Computed values

At the r2SCAN meta-GGA level, SrAu6Ge4 (I-42m) shows an interband ε2 (0.5 eV) of 89, an interband ε2 (0.75 eV) of 99, an interband ε2 (1 eV) of 54, an interband ε2 (1.25 eV) of 38, an interband ε2 (1.5 eV) of 28 and an interband ε2 (2 eV) of 19.

At the r²SCAN+rVV10 level, InGeTe2 (R-3m) shows a states at Fermi level with spin-orbit coupling of 0.38 per eV per atom.

At the r2SCAN meta-GGA level, L12 Ni3Si shows a root-mean-square Fermi velocity of 1.66 10⁵ m/s, a plasma frequency along a of 1.96 eV, a plasma frequency along b of 1.96 eV and a plasma frequency along c of 1.96 eV.

At the r²SCAN+U level, Ca3V2O7 (Cm) shows a hole mass (at 44° from c) of 2.6 m_e and a hole mass (at 44° from the normal to the bc plane) of 27 m_e.